Ti6O (P-31m)
functional: CHGNet 0.3.0 (machine-learned potential)
cell volume V (Z = 1): 108.7 Å³

HfMg4SiO8 (F-43m)
functional: DFT-r2SCAN
cell volume V (Z = 4): 586.5 Å³
volume per atom: 10.47 Å³

In4N3As (Pmm2)
functional: GFN1-xTB (tight binding)
cell volume V: 152.9 Å³
number of atoms in the cell: 8

Rb2PtO6H6 (P-3)
functional: r2SCAN+rVV10
cell volume V (15 atoms): 163.9 Å³

Dy2O2S (P6_3/mmc)
functional: DFT-r2SCAN
cell volume V: 164.1 Å³
number of atoms in the cell: 10
volume per atom: 16.41 Å³

HgZnGaSb2 (P2/m)
functional: PET-OMAD-S (machine-learned potential)
cell volume V (Z = 1): 124.3 Å³

Cu4KSe3 (P4/mmm)
functional: DFT-r2SCAN
cell volume V: 155.4 Å³
number of atoms in the cell: 8

ZrHfSe4 (I-4m2)
functional: DFT (LDA)
cell volume V: 293.1 Å³
number of formula units Z: 2

SnTaZrS6 (Cm)
functional: PBE+D3(BJ)
cell volume V (18 atoms): 381.6 Å³
volume per atom: 21.20 Å³

Pd3Lu (Pm-3m)
functional: DFT (LDA)
cell volume V: 62.93 Å³
number of formula units Z: 1
volume per atom: 15.73 Å³

Si7C4Ge3 (Imm2)
functional: DFT (LDA)
cell volume V: 376.9 Å³
number of formula units Z: 2

Hf2Mn4Zn3C3 (C2/c)
functional: DFT-r2SCAN
cell volume V: 600.5 Å³
number of formula units Z: 4

Be3B11C2 (Cm)
functional: DFT-r2SCAN
cell volume V: 231.4 Å³
number of atoms in the cell: 32

Mg2Ca2AsS2Cl (Imm2)
functional: DFT-PBEsol
cell volume V: 340.9 Å³
number of atoms in the cell: 16

AgBaSF (P4/nmm)
functional: DFT-HSE06
cell volume V (8 atoms): 169.9 Å³

Sn2GeSi (P-4m2)
functional: PET-MAD-S 1.6 (machine-learned potential)
cell volume V (4 atoms): 112.6 Å³
volume per atom: 28.16 Å³